{"formula": "Sc3Si", "sg": "Pnma, orthorhombic", "xc": "r2SCAN", "conventional cell volume [Å³]": 349.9, "number of formula units Z": 4}
{"formula": "Ac2O2Te5", "sg": "Cmcm", "xc": "rev-vdW-DF2", "conventional cell volume (36 atoms) [Å³]": 1048}
{"formula": "CaGeO3", "sg": "R-3, rhombohedral", "xc": "SevenNet-l3i5+D3(BJ) (machine-learned potential)", "conventional cell volume (hexagonal axes) [Å³]": 353.8, "number of atoms in the cell": 30, "volume per atom [Å³]": 11.79}
{"formula": "In5GaAs2Sb4", "sg": "Pm, monoclinic", "xc": "PET-OMAD-S (machine-learned potential)", "conventional cell volume (12 atoms) [Å³]": 300.2, "volume per atom [Å³]": 25.02}
{"formula": "Ag2CuAsS4", "sg": "I-42m, tetragonal", "xc": "HSE06", "conventional cell volume [Å³]": 342.0, "number of atoms in the cell": 16, "volume per atom [Å³]": 21.38}
{"formula": "Cd4S2TeSe", "sg": "P4mm", "xc": "r2SCAN+rVV10", "remark": "doubtful: it relaxed to a cell whose proportions differ from the given one's by over 8%", "conventional cell volume (8 atoms) [Å³]": 184.5}
{"formula": "CaBi", "sg": "C2/m, monoclinic", "xc": "r2SCAN", "conventional cell volume [Å³]": 257.4, "number of formula units Z": 4, "volume per atom [Å³]": 32.17}
{"formula": "Hf2NiSi2", "sg": "C2/m, monoclinic", "xc": "HSE12s", "conventional cell volume (20 atoms) [Å³]": 309.8, "volume per atom [Å³]": 15.49}
{"formula": "Hf5CoSn3", "sg": "P63/mcm, hexagonal", "xc": "PBEsol", "conventional cell volume (Z = 2) [Å³]": 357.5}
{"formula": "MgHg3SeTe3", "sg": "R3m, rhombohedral", "xc": "LDA", "conventional cell volume (hexagonal axes) [Å³]": 762.4, "number of formula units Z": 3}
{"formula": "GdNiAl", "sg": "P-62m, hexagonal", "xc": "r2SCAN", "conventional cell volume [Å³]": 165.0, "number of atoms in the cell": 9}
{"formula": "Cs3Ga9Al4As10", "sg": "Pm-3, cubic", "xc": "r2SCAN+rVV10", "conventional cell volume [Å³]": 1265, "number of atoms in the cell": 52, "volume per atom [Å³]": 24.33}
{"formula": "UCo5Si3", "sg": "P4/mmm, tetragonal", "xc": "PBEsol", "conventional cell volume (Z = 1) [Å³]": 110.1}
{"formula": "GaN", "sg": "R-3m", "xc": "PET-OMat-S (machine-learned potential)", "conventional cell volume (hexagonal axes) [Å³]": 148.1, "number of formula units Z": 6}
{"formula": "CuAlSTe", "sg": "I212121, orthorhombic", "xc": "PBEsol", "conventional cell volume (Z = 4) [Å³]": 354.8, "volume per atom [Å³]": 22.18}
{"formula": "Ca2CoIrO6", "sg": "P21/c, monoclinic", "xc": "r2SCAN", "conventional cell volume [Å³]": 224.8, "number of atoms in the cell": 20}
{"formula": "InGaSbAs", "sg": "R3m", "xc": "SevenNet-0 (machine-learned potential)", "conventional cell volume (hexagonal axes) [Å³]": 714.8, "number of formula units Z": 6, "volume per atom [Å³]": 29.78}
{"formula": "Hf3In2Al", "sg": "P4/mmm, tetragonal", "xc": "rMS-RPBEl", "conventional cell volume [Å³]": 122.5, "number of atoms in the cell": 6}
{"formula": "Ca7Sn3O2", "sg": "Cmmm, orthorhombic", "xc": "r2SCAN", "conventional cell volume [Å³]": 563.8, "number of atoms in the cell": 24}
{"formula": "Ba14SrMg", "sg": "Amm2, orthorhombic", "xc": "r2SCAN", "conventional cell volume (32 atoms) [Å³]": 1996}
{"formula": "Fe3GaSi2", "sg": "P6/mmm, hexagonal", "xc": "r2SCAN", "conventional cell volume (6 atoms) [Å³]": 80.60}
{"formula": "Sc2S2Te", "sg": "Immm, orthorhombic", "xc": "SevenNet-l3i5 (machine-learned potential)", "conventional cell volume (10 atoms) [Å³]": 253.5}
{"formula": "FeTe2O5Br", "sg": "P21/c, monoclinic", "xc": "r2SCAN+rVV10", "conventional cell volume [Å³]": 1192, "number of formula units Z": 8, "volume per atom [Å³]": 16.55}
{"formula": "Hg5Al2Cl8", "sg": "P-1, triclinic", "xc": "r2SCAN+D4", "conventional cell volume [Å³]": 411.8, "number of formula units Z": 1, "volume per atom [Å³]": 27.45}